Computed values

With r2SCAN+rVV10, we obtain for C9H15NO4 (P-1) an electron effective mass of 13.00 m_e.